Computed values

When MgVO2(OH)2 in Cc is calculated with r²SCAN+D3, the total magnetic moment is 1.00 μB/formula unit.
We ran DFT (r2SCAN) on monoclinic Pd5 Sr4 Zn3 in Pm, no. 6 and found that its total magnetic moment is 0.00 μB/formula unit.
When tetragonal Ba1 O8 Pb1 W2 in I-4, no. 82 is calculated with r²SCAN+rVV10, the total magnetic moment is 0.00 μB/formula unit.
We ran LDA+U on trigonal Ba1 Ir1 O6 Si1 in P312, no. 149 (remark: another spin order may be lower) and found that its total magnetic moment is 1.08 μB/formula unit.
When orthorhombic Br1 Cd1 O2 Sb1 in Cmcm, no. 63 is calculated with DFT (r2SCAN), the total magnetic moment is 0.00 μB/formula unit.
When hexagonal In1 Pd3 Si4 in P-62m, no. 189 is calculated with DFT (r2SCAN), the total magnetic moment is 0.00 μB/formula unit.
We ran r²SCAN+U on rhombohedral Mn1 O12 Re2 Sr4 in R-3m, no. 166 and found that its total magnetic moment is 0.00 μB/formula unit.
We ran HSEsol on stannite-type Cu2ZnSiTe4 and found that its total magnetic moment is 0.00 μB/formula unit.
We ran DFT (r2SCAN) on tetragonal Mn1 Mo1 Ti2 in P4/mmm, no. 123 and found that its total magnetic moment is 0.00 μB/formula unit.
When orthorhombic Li2 Na1 O4 Ta1 in Pmn2_1, no. 31 is calculated with DFT (r2SCAN), the total magnetic moment is 0.00 μB/formula unit.
When GaAlO3 in R32 is calculated with r²SCANh, the total magnetic moment is 0.00 μB/formula unit.
We ran DFT (PBEsol) on orthorhombic Co1 Fe2 Ni5 in Pmmm, no. 47 (remark: another spin order may be lower) and found that its total magnetic moment is 10.19 μB/formula unit.
When NaNi2IO6 in R-3 is calculated with r²SCAN+U, the total magnetic moment is 0.00 μB/formula unit.
We ran DFT (r2SCAN) on Ba2SrAl2N4 in Pnna and found that its total magnetic moment is 0.00 μB/formula unit.
We ran mTASK on B2 CoFe and found that its total magnetic moment is 4.96 μB/formula unit.
When trigonal Ca1 Cr1 F6 Li1 in P-31c, no. 163 is calculated with r²SCAN+U (remark: the magnetic order is undecided), the total magnetic moment is 3.00 μB/formula unit.